{"compound": "YNi2B2C", "space_group": "I4/mmm", "system": "-1% biaxial strain in the (001) plane", "method": "PBEsol", "(ρλ)_c [10⁻¹⁶ Ω m²]": 10.35, "E(ε) − E(0) [meV per atom]": 2.167, "mean biaxial stress (tension positive) [GPa]": -3.179}